Calculated properties

When Hf2NbTi2C5 in Imm2, #44 is calculated with PBEsol, the conventional cell volume (Z = 2) is 221.5 Å³ and the volume per atom is 11.08 Å³.

We ran r2SCAN on HgMg4S2Te3 in R3m, #160 and found that its conventional cell volume (hexagonal axes) is 879.9 Å³ and its number of formula units Z is 3.

We ran EAM (force field) on Ti5Mo in P-1 and found that its conventional cell volume is 104.3 Å³ and its number of formula units Z is 1.

We ran HSE06 on CsNaCdO2 in C2/m, #12 and found that its conventional cell volume (Z = 4) is 382.6 Å³.